Crystal; Space group; Functional; Remark; Result
KAgO (potassium silver oxide); P4/nmm; OFR2; -; "unit cell volume 100.8 Å³; number of formula units Z 2"
Na2CdSe2 (sodium cadmium selenide); I-42d; r²SCAN+rVV10; -; "unit cell volume 509.6 Å³; number of formula units Z 4; volume per atom 25.48 Å³"
Zn2SnO3(CO3); P-1; r²SCAN+rVV10; -; "unit cell volume 233.6 Å³; number of formula units Z 2"
MnPtNi2; I-4m2; DFT (r2SCAN); not the ground state; "unit cell volume 101.7 Å³; number of formula units Z 2"
In6NP4As; R3; GAM; -; unit cell volume (hexagonal axes, 36 atoms) 902.8 Å³
FeSnF6; R-3; r²SCAN+rVV10; -; "unit cell volume (hexagonal axes, Z = 3) 313.0 Å³; volume per atom 13.04 Å³"
hcp copper; P6_3/mmc; DFT (r2SCAN); -; "unit cell volume 23.01 Å³; number of atoms in the cell 2; volume per atom 11.50 Å³"
A15 Nb3Te; -; DFT-PBEsol; -; "unit cell volume 142.7 Å³; number of atoms in the cell 8; volume per atom 17.83 Å³"